At the r²SCAN level, Y3PdNiCuAl3 (P-6) shows a compression modulus of 94 GPa.

According to r²SCAN, a small electron polaron in monoclinic Mg2NbN3 (#15) (remark: no self-trapped carrier was found) has an E_trap of 0.00 eV.